[r2SCAN+rVV10] Na2SrPbSnTeSe3 [R3m]: volume of the conventional unit cell (hexagonal axes) = 779.0 Å³, number of atoms in the cell = 27, volume per atom = 28.85 Å³
[PET-OMat-S+D3(BJ) (machine-learned potential)] In2NAs [Pmn21]: volume of the conventional unit cell = 169.1 Å³, number of formula units Z = 2, volume per atom = 21.14 Å³